ε-Ag₃Sn | GGA-PBEsol | unit-cell volume (8 atoms) 145.3 Å³
Cd₂In₃GaO₈ (R3̄m, #166) | GGA-PBE | cell volume (hexagonal axes, 42 atoms) 578.4 Å³ | volume per atom 13.77 Å³
HgHfF₆ (R3̄, #148) | r2SCAN+U | unit cell volume (hexagonal axes, Z = 3) 390.2 Å³
Cu₂Sn₂As₃Sb (C2, #5) | GGA-PBEsol | volume of the unit cell 395.3 Å³ | number of formula units Z 2
GaAlSb₂ (P3m1, #156) | SCAN | cell volume V 116.0 Å³ | number of atoms in the cell 4
NaLaO2 (R-3m) | r²SCAN | unit-cell volume (hexagonal axes, Z = 3) 191.5 Å³
MgZnPt₂O₆ (R3, #146) | MACE-MPA-0 (machine-learned potential) | unit cell volume (hexagonal axes) 327.9 Å³ | number of atoms in the cell 30
InGaCl6 (C2) | DFT-LDA | volume of the unit cell 368.5 Å³ | number of formula units Z 2
Mg₂SiGePSb₃ (P1, #1) | r2SCAN+D3(BJ) | conventional cell volume 221.3 Å³ | number of formula units Z 1 | volume per atom 27.66 Å³
Rh₂Ir₃Pt₃ (C222, #21) | r²SCAN | cell volume V (16 atoms) 231.3 Å³
MnTiN₂ (P6₃mc, #186) | r²SCAN | unit-cell volume (8 atoms) 85.20 Å³
Sr2ZrAu3Sb4 (P-4m2) | HISS | cell volume (10 atoms) 259.6 Å³ | volume per atom 25.96 Å³
scandium chromite (ScCrO₃) (R3c, #161) | r2SCAN+U | cell volume V (hexagonal axes) 316.8 Å³ | number of formula units Z 6
Sn₇Si₂C₃ (Cm, #8) | MACE-MPA-0 (machine-learned potential) | cell volume 539.5 Å³ | number of atoms in the cell 24
U₄RuPt (P1, #1) | r²SCAN | unit cell volume (Z = 1) 118.0 Å³ | volume per atom 19.67 Å³
HfSTe (P6₃mc, #186) | DFT-LDA | cell volume (Z = 2) 146.8 Å³